Simulation summary

Task: estimate the r²SCAN result for Fe3Mg2As (space group R-3m).
Answer: Fe 3d orbital occupancy per atom 6.9, DOS-weighted average of E − EF over occupied Fe 3d states -2.48 eV, As 4s orbital occupancy per atom 1.7, DOS-weighted average of E − EF over occupied As 4s states -12.50 eV, As 4p orbital occupancy per atom 4.1 and DOS-weighted average of E − EF over occupied As 4p states -5.02 eV

Q: What does r²SCAN give for GaRh4Ni4 (space group I4/mmm)?
A: The Ga 4p orbital occupancy per atom is 2.5 and the DOS-weighted average of E − EF over occupied Ga 4p states is -4.12 eV.

Task: estimate the r²SCAN+U result for V2NpCsO8 (space group C2/m).
Answer: V 3d orbital occupancy per atom 2.9, occupied V 3d band centre relative to the VBM -3.80 eV, O 2p orbital occupancy per atom 4.7 and occupied O 2p band centre relative to the VBM -2.91 eV

Q: What does r²SCAN give for PbTcO4 (space group P21/c)?
A: The Pb 6s orbital occupancy per atom is 1.8, the DOS-weighted average of E − EF over occupied Pb 6s states is -7.27 eV, the Pb 6p orbital occupancy per atom is 0.8, the DOS-weighted average of E − EF over occupied Pb 6p states is -5.55 eV, the Tc 4d orbital occupancy per atom is 4.4 and the DOS-weighted average of E − EF over occupied Tc 4d states is -6.27 eV.